Calculated properties

| Formula | Space group | Theory | Reflectance (450 nm) [%] | Reflectance (550 nm) [%] | Reflectance (633 nm) [%] | Reflectance (650 nm) [%] |
|---|---|---|---|---|---|---|
| Ga3Ni2Y | P6/mmm, hexagonal | r2SCAN | 43 | 46 | 52 | 52 |
| Ag2AlZn | P4/mmm, tetragonal | r2SCAN | 67 | 66 | 65 | 65 |